DFT results

[DFT-PBEsol] TaTi3C2N2 [P3m1]: density of states within about 0.2 eV of the Fermi energy = 0.361 states/eV per atom, Voigt–Reuss–Hill shear modulus = 167.7 GPa, Hill-averaged Young's modulus = 417.2 GPa, elastic tensor component C11 = 500.5 GPa, elastic tensor component C12 = 115.3 GPa, elastic tensor component C13 = 151.3 GPa
[DFT-r2SCAN] triclinic Ag6In2Sn [No. 2]: DOS at E_F with SOC = 0.25 per eV per atom
[DFT-r2SCAN] Mg3ZnTi2O8 [R-3m] (remark: without LO-TO splitting): ω_max(Γ) = 777 cm-1
[DFT-r2SCAN] beta-OsP4 [No. 2]: energy above the convex hull = 0.0 meV per atom, cohesive energy = 4.80 eV/atom, D_calc = 6.66 g/cm3, SOC-corrected formation energy = -0.456 eV/atom [expt.: density 6.73 g/cm³ (h (triclinic), 298 K, X-ray density)]
[r2SCAN+rVV10] orthorhombic Sb4ScY3 [No. 65]: intensity reflection coefficient at 450 nm = 39 %, intensity reflection coefficient at 550 nm = 40 %, intensity reflection coefficient at 633 nm = 41 %, intensity reflection coefficient at 650 nm = 41 %
[DFT (LDA)] rhombohedral Br2CaHg [No. 166]: effective mass of electrons = 0.95 m_e
[r2SCAN+rVV10] orthorhombic CoSe5Ta2 [No. 63]: magnetization = 0.057 T, degree of spin polarisation at the Fermi energy = -58 %
[DFT-r2SCAN] monoclinic CoLi3Ni4O8 [No. 12] (remark: the magnetic order is undecided): net spin moment = 0.12 μ_B/atom
[DFT-r2SCAN] CdGa2SnAs4 [I-42m]: average volume per atom = 25.4 Å^3/atom
[r2SCAN+rVV10] tetragonal AgCl7CsPb2 [No. 119]: closest Ag–Cl contact distance = 2.73 Å, closest Pb–Cl contact distance = 2.73 Å, closest Cs–Cl contact distance = 3.69 Å
[PET-OMat-S (machine-learned potential)] V5Ni [Cmmm], at 1.5 GPa: wavenumber of the lowest-lying optical phonon at the Brillouin zone centre (negative if imaginary) = 145.2 cm-1
[DFT-r2SCAN] WPt2 [I4/mmm]: intensity reflection coefficient at 450 nm = 58 %, intensity reflection coefficient at 550 nm = 64 %, intensity reflection coefficient at 633 nm = 68 %, intensity reflection coefficient at 650 nm = 69 %